First-principles data

HgCd2SeS2 (space group Cmc21)
functional: r²SCAN+rVV10 and r²SCAN
44 component of the elastic stiffness tensor in Voigt notation: 12.3 GPa
55 component of the elastic stiffness tensor in Voigt notation: 12.0 GPa
66 component of the elastic stiffness tensor in Voigt notation: 13.4 GPa

Ba3SrZr2Nb2O12 (space group P-3)
functional: r²SCAN
net spin moment: 0.00 Bohr magnetons per atom